NaCaCu2H6 in Fm-3m was studied in r2SCAN meta-GGA, where its unit-cell volume equals 352.4 Å³, its number of atoms in the cell equals 40 and its volume per atom equals 8.810 Å³.
Within PET-OMat-S (machine-learned potential), D0a NbNi3 is found to have a unit-cell volume of 98.88 Å³ and a number of atoms in the cell of 8.
Within MS-PBEl, NaAuC2 in P4/mmm is found to have a unit-cell volume of 76.78 Å³ and a number of atoms in the cell of 4.
Within GGA-PBEsol, LaRhPdSbAs in P4/nmm, tetragonal is found to have a unit-cell volume of 201.3 Å³, a number of formula units Z of 2 and a volume per atom of 20.13 Å³.
Rb3NaTl2Cl6 in C2/m, monoclinic was studied in r2SCAN+rVV10, where its unit-cell volume equals 760.3 Å³, its number of formula units Z equals 2 and its volume per atom equals 31.68 Å³.
In4GaAs5 in Cm was studied in GGA-PBEsol, where its unit-cell volume equals 543.6 Å³ and its number of formula units Z equals 2.
InGaAsSb in Pmm2, orthorhombic was studied in GGA-PBE, where its unit-cell volume equals 238.8 Å³ and its number of formula units Z equals 2.
Within r2SCAN meta-GGA, SrAu2In in R-3m, rhombohedral is found to have a unit-cell volume (hexagonal axes, Z = 3) of 304.0 Å³.
Within HSE06 hybrid DFT, Ti2Hg in I4/mmm, tetragonal is found to have a unit-cell volume (6 atoms) of 108.2 Å³.
V2CP in P4/mmm was studied in GGA-PBEsol, where its unit-cell volume equals 44.56 Å³ and its number of formula units Z equals 1.
Within PET-OMAD-S+D3(BJ) (machine-learned potential), ordered Zn0.25Cd0.75Te in R3m, rhombohedral is found to have a unit-cell volume (hexagonal axes, 24 atoms) of 754.4 Å³.
Within PET-OMat-S (machine-learned potential), TaIr2NiSi4 in Pm, monoclinic is found to have a unit-cell volume of 113.8 Å³ and a number of atoms in the cell of 8.
Within vdW-DF-cx, Th4Os2Br3 in P-3m1, trigonal is found to have a unit-cell volume of 264.7 Å³ and a number of formula units Z of 1.
Within PET-OMat-S (machine-learned potential), Ru4FeIr4 in I4/mmm, tetragonal is found to have a unit-cell volume (18 atoms) of 247.8 Å³.
Within GGA-PBE, Ga2NAs in P3m1 is found to have a unit-cell volume (16 atoms) of 277.7 Å³.
CsBaCoF6 in F-43m was studied in r2SCAN+U, where its unit-cell volume equals 584.3 Å³, its number of atoms in the cell equals 36 and its volume per atom equals 16.23 Å³.
Within r2SCAN meta-GGA, MgRuTe in F-43m, cubic is found to have a unit-cell volume (12 atoms) of 238.6 Å³ and a volume per atom of 19.88 Å³.
ScAlO3 in P63cm was studied in r2SCANh, where its unit-cell volume (30 atoms) equals 305.1 Å³.
Within DFT-LDA, InAl4Sb5 in I-4 is found to have a unit-cell volume of 586.7 Å³ and a number of formula units Z of 2.
MoFe2Al in Fm-3m, cubic was studied in r2SCAN meta-GGA (remark: not the ground state; doubtful: the cell isn't fully relaxed), where its unit-cell volume (16 atoms) equals 196.6 Å³ and its volume per atom equals 12.29 Å³.
BaAl4 in I4/mmm was studied in GGA-PBEsol, where its unit-cell volume (Z = 2) equals 229.4 Å³.
Ta3MoZn2C2 in P3m1, trigonal was studied in r2SCAN meta-GGA, where its unit-cell volume (8 atoms) equals 112.0 Å³ and its volume per atom equals 14.00 Å³.
Within PET-OMat-S (machine-learned potential), Nb2CN in P3m1, trigonal is found to have a unit-cell volume of 55.91 Å³ and a number of atoms in the cell of 4.
Nb3Ni3Rh2 in Pmmm, orthorhombic was studied in r2SCAN meta-GGA, where its unit-cell volume (Z = 1) equals 111.5 Å³.